Computed values

We ran diffusion Monte Carlo on cohesion (with LDA's fixed nodes) on Sr3AlSb3 (space group Cmce) and found that its atomisation energy per atom calculated with diffusion QMC is 3.374 eV per atom.
When CaBr2O6 (space group Fdd2) is calculated with diffusion Monte Carlo on cohesion (with LDA's fixed nodes), the atomisation energy per atom calculated with diffusion QMC is 2.94 eV per atom.
When alpha-hexacelsian (Al2BaSi2O8) is calculated with diffusion Monte Carlo on cohesion (with LDA's fixed nodes), the atomisation energy per atom calculated with diffusion QMC is 6.52 eV per atom.